## Al-doped Ni₂In₃ (Al on 4/12 In sites)
DFT (r2SCAN) results
volume change on forming from the elements: -9.91 %
heat of formation: -0.345 eV/atom
energy above competing phases: 0.044 eV/atom

## Pd₃In in which Cu and Sn respectively replace 2 of 18 Pd and 2 of 6 In atoms
DFT (r2SCAN) results
volume change on forming from the elements: -10.3 %
heat of formation: -0.492 eV/atom
energy above competing phases: 0.0061 eV/atom

## Pt₃Sn intermetallic
DFT (r2SCAN) results
volume change on forming from the elements: -11.2 %
heat of formation: -164.0 kJ/mol
energy above competing phases: -34.8 kJ/mol

## Cu₉Al₄ in which Ag and Sb respectively replace 7 of 36 Cu and 5 of 16 Al atoms
DFT (r2SCAN) results
remark: it fails the test of stability
volume change on forming from the elements: -5.96 %
heat of formation: -0.0501 eV/atom
energy above competing phases: 0.11 eV/atom

## Zn-doped CuSn (Zn on 4/10 Sn sites)
DFT (r2SCAN) results
remark: it fails the test of stability
volume change on forming from the elements: -1.48 %
heat of formation: 0.0318 eV/atom
energy above competing phases: 0.10 eV/atom

## Ni₃Ga₇ in which Pt and Bi respectively replace 2 of 6 Ni and 7 of 14 Ga atoms
DFT (r2SCAN) results
remark: it fails the test of stability
volume change on forming from the elements: -8.11 %
heat of formation: -0.107 eV/atom
energy above competing phases: 0.22 eV/atom

## CoSb3 with Fe on 4 of 8 Co sites
DFT (r2SCAN) results
volume change on forming from the elements: -10.62 %
heat of formation: -0.0461 eV/atom
energy above competing phases: 0.0287 eV/atom

## Al-doped Cu₃Sn (Al on 2/10 Sn sites)
DFT (r2SCAN) results
volume change on forming from the elements: -8.33 %
heat of formation: -0.0382 eV/atom
energy above competing phases: 0.023 eV/atom

## Ag₃Sn in which Pd and Al respectively replace 5 of 18 Ag and 2 of 6 Sn atoms
DFT (r2SCAN) results
remark: it fails the test of stability
volume change on forming from the elements: -5.63 %
heat of formation: -0.2066 eV/atom
energy above competing phases: 0.0972 eV/atom

## Fe-doped Pd₅Al (Fe on 6/20 Pd sites)
DFT (r2SCAN) results
remark: it fails the test of stability
volume change on forming from the elements: -1.19 %
heat of formation: -0.379 eV/atom

## CoSb₃ intermetallic
DFT (r2SCAN) results
volume change on forming from the elements: -11.9 %
heat of formation: -57.6 kJ/mol
energy above competing phases: -28.8 kJ/mol

## NiAl intermetallic
DFT (r2SCAN) results
volume change on forming from the elements: -11.20 %
heat of formation: -130.54 kJ/mol
energy above competing phases: -11.00 kJ/mol
Young's modulus: 219.400 GPa
bulk modulus: 176.8 GPa
shear modulus: 84.8 GPa

## AuSn with Cu on 1 of 10 Au sites and In on 2 of 10 Sn sites
DFT (r2SCAN) results
volume change on forming from the elements: 1.06 %
heat of formation: -0.201 eV/atom
energy above competing phases: -0.00047 eV/atom

## Pt-doped Ni₂In (Pt on 2/16 Ni sites)
DFT (r2SCAN) results
volume change on forming from the elements: -13.75 %
heat of formation: -0.1024 eV/atom
energy above competing phases: 0.1237 eV/atom

## CuGa₂ in which Pd and Pb respectively replace 1 of 7 Cu and 3 of 14 Ga atoms
DFT (r2SCAN) results
remark: it fails the test of stability
volume change on forming from the elements: -3.48 %
heat of formation: -0.0255 eV/atom
energy above competing phases: 0.102 eV/atom

## AgIn in which Au and Sn respectively replace 2 of 10 Ag and 3 of 10 In atoms
DFT (r2SCAN) results
remark: it fails the test of stability
volume change on forming from the elements: -0.417 %
heat of formation: -0.0297 eV/atom
energy above competing phases: 0.092 eV/atom